Simulation summary

Within r2SCAN+rVV10, orthorhombic AgTlPo (Pnma) is found to have a formation energy relative to the convex hull of 14 meV/atom, a cohesion energy of 2.79 eV per atom, a volumetric mass density of 9.84 g/cm3 and a formation energy with SOC of -0.044 eV per atom.

monoclinic MgPaI<sub>6</sub> (C2/m) was studied in r2SCAN+rVV10, where its formation energy relative to the convex hull equals 33 meV/atom, its cohesion energy equals 3.30 eV per atom, its volumetric mass density equals 5.21 g/cm3 and its formation energy with SOC equals -1.112 eV per atom.

Within DFT-r2SCAN, LiCe2HO3 (Immm) is found to have a formation energy relative to the convex hull of 1 meV/atom, a cohesion energy of 5.66 eV per atom and a volumetric mass density of 6.70 g/cm3.

As measured, Mg3Al2N4 (hexagonal) has a density of 3.05 g/cm³. Within DFT-r2SCAN, monoclinic Mg<sub>3</sub>Al<sub>2</sub>N<sub>4</sub> (C2/c) is found to have a formation energy relative to the convex hull of 97 meV/atom, a cohesion energy of 4.64 eV per atom and a volumetric mass density of 3.13 g/cm3.